Simulation summary

Calculations on monoclinic BaSrSiO4 (P21/m) with HSE06 yield a calculated band gap of 6.32 eV.
With r²SCAN, we obtain for ScCoNiSn (F-43m) a states at the Fermi level of 0.23 per eV per atom.
With HSE06, we obtain for a V_F center in fluorite CaF2 a transition level above valence band (+1/0) of 7.66 eV, a transition level below conduction band (+1/0) of 1.79 eV, a transition level above valence band (0/-1) of 8.55 eV and a transition level below conduction band (0/-1) of 0.90 eV.
Calculations on tetragonal TiNi2Pt (P4/mmm) (+1.5% (001) biaxial strain) with optB88-vdW yield a mean Fermi velocity of 1.891 10⁵ m/s.
Calculations on triclinic CuRuF6 (P-1) with r²SCAN yield a rms displacement along one axis at 0 K (Cu) of 0.043 Å, a rms displacement along one axis at 0 K (Ru) of 0.035 Å and a rms displacement along one axis at 0 K (F) of 0.064 Å.
Calculations on hexagonal TbGa2 (P6/mmm) with r²SCAN yield a states at the Fermi level per eV per atom of its element (Tb 5d) of 0.70, a states at the Fermi level per eV per atom of its element (Ga 4s) of 0.011 and a states at the Fermi level per eV per atom of its element (Ga 4p) of 0.16.
With HSE06 + SOC, we obtain for p-type carriers in cubic Ba2OsH6 (Fm-3m) a Seebeck coefficient at 600 K (doping 1e+18 per cm³) of 740 μV/K, a Seebeck coefficient at 600 K (doping 1e+19 per cm³) of 541 μV/K, a Seebeck coefficient at 600 K (doping 1e+20 per cm³) of 344 μV/K and a Seebeck coefficient at 600 K (doping 1e+21 per cm³) of 152 μV/K.
Calculations on CrHfTe4 (P2/m) with r²SCAN+rVV10 yield a site moments (Cr) of 3.03 μB.
With r²SCAN, we obtain for Ca3Ir4Ge13 (Pm-3n) an electrons per atom (filled shells, Ir 5d) of 8.1, a band centre from the Fermi level (filled shells, Ir 5d) of -3.52 eV, an electrons per atom (filled shells, Ge 4s) of 1.5, a band centre from the Fermi level (filled shells, Ge 4s) of -8.61 eV, an electrons per atom (filled shells, Ge 4p) of 2.7 and a band centre from the Fermi level (filled shells, Ge 4p) of -3.67 eV.
With PBEsol, we obtain for WGeSi (C2/m) (remark: without LO-TO splitting) a highest zone-center phonon frequency of 392 cm-1.
Calculations on WSeS (P-3m1) with r²SCAN + SOC (remark: The undoped crystal's own electrons and holes change the coefficient by 10 μV/K or more up to 10¹⁸ per cm³ at 900 K, and the second set's often at heavier doping and lower temperature too. Those values hang on the gap, and on giving electrons and holes the same relaxation time. r2SCAN usually makes a gap too narrow. HSE06 gives these bands a gap of 1.33 eV) yield a undoped conductivity over relaxation time (a, 600 K) of 0.00090 ×10¹⁸ per Ω m s, a undoped conductivity over relaxation time (a, 900 K) of 0.036 ×10¹⁸ per Ω m s, a undoped conductivity over relaxation time (c, 600 K) of 0.00054 ×10¹⁸ per Ω m s and a undoped conductivity over relaxation time (c, 900 K) of 0.017 ×10¹⁸ per Ω m s.
Calculations on an Al_Si center in tetragonal TiNi2Si2 (I4/mmm) (25% Al doping) with SCAN+rVV10 yield a density of states within about 0.4 eV of the Fermi level of 0.702 states/eV per atom.
Calculations on KAu2PSe4 (I222) (at 6 GPa) with r²SCAN (remark: without LO-TO splitting) yield a highest zone-center phonon frequency of 435 cm-1.
With r²SCAN+U+rVV10, we obtain for HgNiCl5 (C2/c) a sizes of spin moments (with spin-orbit coupling, Ni) of 1.15 μB.
Calculations on tetragonal In2AsAl2P5 (I-4m2) with LDA (remark: doubtful: it includes the strain energy of another functional's geometry) yield a formation energy of -0.20 eV/atom.
Calculations on monoclinic CsYP4O12 (P21/c) with r²SCAN yield a formation energy of -2.67 eV/atom.